Simulation summary

| formula | space group | system | functional | remark | work function [eV] |
|---|---|---|---|---|---|
| Mg2RhPt(100) surface | #225 | terminated by RhPt over 2 Mg | r²SCAN | - | 4.41 |
| BaAlSnH | P3m1 | (11-20) surface, 6.9 Å film | LDA | doubtful | 4.06 |